Simulation summary

BiS3Cl3 (P-3) was studied in r²SCAN, where its magnetic moment equals 0.00 μB/formula unit.